compound; space group; theory; result; measured
rock-salt ytterbium(II) sulfide; -; vdW-DF3-opt2; "C33 189 GPa; C44 39.3 GPa; C66 39.3 GPa"; -
V8Re; I4/mmm; r²SCAN; "C33 354.2 GPa; C44 39.67 GPa; ν (Hill average) 0.375; longitudinal sound velocity vl (polycrystalline) 5.967 km/s; vt (polycrystal) 2.672 km/s; θD from the mean sound velocity 378.1 K"; -
SrCu3Si2; P6/mmm; PBEsol; "C33 205.5 GPa; C44 58.38 GPa; Drude plasma energy ħω_p averaged over directions 5.645 eV; bare in-plane plasma frequency ωp,ab 5.179 eV; c-axis Drude plasma frequency 6.477 eV; direction-averaged ρλ 11.31 10⁻¹⁶ Ω m²"; -
ilmenite-type zinc tin trioxide; -; PBEsol; "C33 213.1 GPa; C44 29.09 GPa; ν (Hill average) 0.371; longitudinal sound velocity vl (polycrystalline) 5.771 km/s; vt (polycrystal) 2.616 km/s; θD from the mean sound velocity 389.6 K"; -
YCu3Ga2; P6_3/mmc; PBEsol; "C33 152.1 GPa; C44 38.55 GPa; ν (Hill average) 0.330; longitudinal sound velocity vl (polycrystalline) 4.688 km/s; vt (polycrystal) 2.361 km/s; θD from the mean sound velocity 314.9 K"; -
Ni3Si; Pm-3m; MS2; "C33 360 GPa; C44 143 GPa; C66 143 GPa"; -
ordered Ga0.5Al0.5Se; P-6m2; HSE06+D3; "C33 22.02 GPa; C44 4.79 GPa; ν (Hill average) 0.251"; -
CaCu5-type lanthanum pentanickel; -; revPBE+D3; "C33 294 GPa; C44 73.5 GPa; C66 57.9 GPa"; C33 = 230 GPa (hexagonal), C44 = 59.9 GPa (hexagonal)